InAl3P3As in P3m1; LDA; unit-cell volume 174.0 Å³; number of formula units Z 1
cubic KBaHgSb in #215; r2SCAN; unit-cell volume (16 atoms) 583.8 Å³; volume per atom 36.49 Å³
monoclinic ZnCd₂C₃N₆ in #12; optPBE-vdW; unit-cell volume 307.4 Å³; number of formula units Z 2; volume per atom 12.81 Å³
triclinic aluminium vanadate in #2; r2SCAN; unit-cell volume 424.4 Å³; number of formula units Z 6; volume per atom 11.79 Å³
tetragonal YCuAs₂ in #129; r2SCAN+rVV10; unit-cell volume (8 atoms) 147.9 Å³; volume per atom 18.49 Å³
NaIn(TeO3)2 in Pbca; revPBE; unit-cell volume (Z = 8) 1318 Å³
tetragonal Ba₃TiO₅ in #140; rigid-ion Morse (force field); unit-cell volume 648.0 Å³; number of formula units Z 4
hexagonal SrCd₆Zn₃Ag in #187; PBEsol; unit-cell volume 227.9 Å³; number of formula units Z 1; volume per atom 20.72 Å³
orthorhombic Hg₄S₂SeTe in #38; LDA; unit-cell volume 440.9 Å³; number of formula units Z 2
orthorhombic lithium niobate in #62; PBEsol; unit-cell volume 209.2 Å³; number of formula units Z 4; volume per atom 10.46 Å³
trigonal LiAgSiF₆ in #163; r2SCAN+rVV10; unit-cell volume (18 atoms) 216.9 Å³
Pt3Mg2Cu in P-3m1; HSE06; unit-cell volume 91.16 Å³; number of atoms in the cell 6